[r²SCAN+rVV10] CaBiSe2F (P4/nmm): isochoric heat capacity (50 K) = 47.0 J/(mol K), isochoric heat capacity (100 K) = 86.0 J/(mol K), isochoric heat capacity (200 K) = 111.5 J/(mol K), isochoric heat capacity (298 K) = 118.5 J/(mol K), isochoric heat capacity (600 K) = 123.0 J/(mol K), isochoric heat capacity (1000 K) = 124.0 J/(mol K)
[r²SCAN+rVV10] NaI·2H2O (P-1): isochoric heat capacity (50 K) = 40.0 J/(mol K), isochoric heat capacity (100 K) = 72.0 J/(mol K), isochoric heat capacity (200 K) = 108.0 J/(mol K), isochoric heat capacity (298 K) = 126.4 J/(mol K), isochoric heat capacity (600 K) = 148.0 J/(mol K), isochoric heat capacity (1000 K) = 163.2 J/(mol K)
[r2SCAN] full-Heusler Co2CrGa: isochoric heat capacity (50 K) = 14.0 J/(mol K), isochoric heat capacity (100 K) = 49.6 J/(mol K), isochoric heat capacity (200 K) = 81.6 J/(mol K), isochoric heat capacity (298 K) = 91.2 J/(mol K), isochoric heat capacity (600 K) = 97.6 J/(mol K), isochoric heat capacity (1000 K) = 98.8 J/(mol K)
[r2SCAN] BaZn(CO3)F2 (P63/m): isochoric heat capacity (50 K) = 35.2 J/(mol K), isochoric heat capacity (100 K) = 80.8 J/(mol K), isochoric heat capacity (200 K) = 125.6 J/(mol K), isochoric heat capacity (298 K) = 146.4 J/(mol K), isochoric heat capacity (600 K) = 176.0 J/(mol K), isochoric heat capacity (1000 K) = 188.8 J/(mol K)
[r²SCAN+rVV10] Ba2ScGaSe5 (Cmc21): isochoric heat capacity (50 K) = 90.9 J/(mol K), isochoric heat capacity (100 K) = 163.8 J/(mol K), isochoric heat capacity (200 K) = 205.2 J/(mol K), isochoric heat capacity (298 K) = 215.1 J/(mol K), isochoric heat capacity (600 K) = 222.3 J/(mol K), isochoric heat capacity (1000 K) = 223.2 J/(mol K)
[r²SCAN+rVV10] GeP3 (R-3m): isochoric heat capacity (50 K) = 16.8 J/(mol K), isochoric heat capacity (100 K) = 44.4 J/(mol K), isochoric heat capacity (200 K) = 75.6 J/(mol K), isochoric heat capacity (298 K) = 87.2 J/(mol K), isochoric heat capacity (600 K) = 96.4 J/(mol K), isochoric heat capacity (1000 K) = 98.4 J/(mol K)
[r²SCAN+rVV10] SrSb2F12 (P-1): isochoric heat capacity (50 K) = 75 J/(mol K), isochoric heat capacity (100 K) = 159 J/(mol K), isochoric heat capacity (200 K) = 255 J/(mol K), isochoric heat capacity (298 K) = 303 J/(mol K), isochoric heat capacity (600 K) = 352 J/(mol K), isochoric heat capacity (1000 K) = 366 J/(mol K)
[r2SCAN] cubic Li3Bi: isochoric heat capacity (50 K) = 26.0 J/(mol K), isochoric heat capacity (100 K) = 50.8 J/(mol K), isochoric heat capacity (200 K) = 79.6 J/(mol K), isochoric heat capacity (298 K) = 89.6 J/(mol K), isochoric heat capacity (600 K) = 97.2 J/(mol K), isochoric heat capacity (1000 K) = 98.8 J/(mol K)